DFT results

## Ce3InN (space group Pm-3m)
PBE results
mass density: 7.59 g/cm3
energy above the lowest-energy combination of other phases: -86 meV per atom
atomisation energy per atom: 4.96 eV/atom
N(EF): 1.12 per eV per atom

## SnRuTe (space group Pmn2_1, orthorhombic)
r²SCAN results
mass density: 8.76 g/cm3
energy above the lowest-energy combination of other phases: 34 meV per atom

## SrEuAs (space group I4/mmm, tetragonal)
r²SCAN results
mass density: 5.71 g/cm3
energy above the lowest-energy combination of other phases: 32 meV per atom
atomisation energy per atom: 3.41 eV/atom
N(EF): 0.34 per eV per atom

## Si(CN2)2 (space group P-4n2, tetragonal)
r2SCAN+rVV10 results
mass density: 1.38 g/cm3
atomisation energy per atom: 5.85 eV/atom

## CsNb3SnSb4 (space group P6/mmm, hexagonal)
r²SCAN results
mass density: 6.10 g/cm3
energy above the lowest-energy combination of other phases: 2 meV per atom
atomisation energy per atom: 4.10 eV/atom
N(EF): 0.25 per eV per atom

## Ta3NbO8 (space group C2, monoclinic)
r²SCAN results
mass density: 9.17 g/cm3
energy above the lowest-energy combination of other phases: 27 meV per atom
atomisation energy per atom: 7.29 eV/atom

## SrRuPF (space group P4/nmm, tetragonal)
r2SCAN+rVV10 results
mass density: 5.75 g/cm3
energy above the lowest-energy combination of other phases: -21 meV per atom
atomisation energy per atom: 5.54 eV/atom
N(EF): 0.21 per eV per atom

## CoHfBr5F (space group P2_1, monoclinic)
r2SCAN+U results
mass density: 4.57 g/cm3
energy above the lowest-energy combination of other phases: 51 meV per atom